First-principles data

monoclinic indium gallium aluminum arsenide (In<sub>3</sub>GaAl<sub>2</sub>As<sub>6</sub>) in #8 was studied in PBEsol, where its unit cell volume equals 609.0 Å³ and its number of atoms in the cell equals 24.

Within r²SCAN+rVV10, orthorhombic barium arsenide (Ba<sub>3</sub>As<sub>4</sub>) in #43 is found to have a unit cell volume of 1831 Å³ and a number of atoms in the cell of 56.

Within r2SCAN, Hf5CN4 in I4/m is found to have a unit cell volume of 235.2 Å³ and a number of atoms in the cell of 20.

orthorhombic intermetallic CaLuNi in #59 was studied in r2SCAN, where its unit cell volume equals 313.6 Å³ and its number of atoms in the cell equals 12.

Within SevenNet-0 (machine-learned potential), monoclinic indium aluminum gallium phosphide (In<sub>6</sub>Al<sub>3</sub>GaP<sub>10</sub>) in #5 is found to have a unit cell volume of 958.2 Å³ and a number of formula units Z of 2.

Within rev-vdW-DF2, In3GaTeSe2S in Pm is found to have a unit cell volume of 235.5 Å³, a number of formula units Z of 1 and a volume per atom of 29.44 Å³.

Within r2SCAN, CaIn2O4 in P21/m is found to have a unit cell volume of 197.6 Å³ and a number of atoms in the cell of 14.

triclinic TiGe<sub>2</sub>TeF<sub>6</sub> in #1 was studied in r²SCAN+rVV10, where its unit cell volume equals 182.6 Å³ and its number of formula units Z equals 1.